First-principles data

[r2SCAN+rVV10] Cs₂LaGdS₄ (P-3m1): electron effective mass m* = 0.65 m_e
[r²SCAN] LuRuSi₃ (I4mm): formation energy = -0.61 eV/atom
[PET-OMat-S+D3(BJ) (machine-learned potential)] NaAcPb₂S₄ (Fmmm): average volume per atom = 25.8 Å3/atom
[HSE06+SOC] Sn₄SeS₃ (Pm), negative charge carriers (e⁻): thermopower S with 1e+18 carriers/cm³ at 300 K = -382 μV K⁻¹, thermopower S with 1e+19 carriers/cm³ at 300 K = -194 μV K⁻¹, thermopower S with 1e+20 carriers/cm³ at 300 K = -63 μV K⁻¹, thermopower S with 1e+21 carriers/cm³ at 300 K = -42 μV K⁻¹
[r²SCAN] YSc₄Ag₅ (P4/mmm): volume-normalised absorption cross-section of a small spherical particle in water over 400–700 nm = 29 μm²/μm³, volume-normalised absorption cross-section of a small spherical particle in water over 700–1350 nm = 9.7 μm²/μm³
[r2SCAN shifted to the HSE06 gap] Na₃Sc₃TeS₈ (R-3m): long-wavelength limit of the optical refractive index n∞ = 2.65, high-frequency relative permittivity = 7.02, 589 nm refractive index = 3.03, static electronic birefringence = 0.368, birefringence at 589 nm = 0.664, direct absorption onset at α = 1 μm⁻¹ = 2.60 eV
[r2SCAN+rVV10] tetragonal Sn(100)/monoclinic Pt₅Se₄(001) interface: interfacial work of separation = 1.19 J m⁻², smallest cross-interface atomic separation = 2.75 Å, junction contact potential = -1.38 eV
[r²SCAN] Sr₁₃Pd₂ (P-1): formation energy = -0.20 eV/atom